First-principles data

We ran r2SCAN+rVV10 on GaSn2Sb (P-421m) and found that its cell volume V (Z = 20) is 2528 Å³.

When Mg2Si (Fm-3m) is calculated with GGA-PBEsol, the unit cell volume is 252.9 Å³ and the number of formula units Z is 4.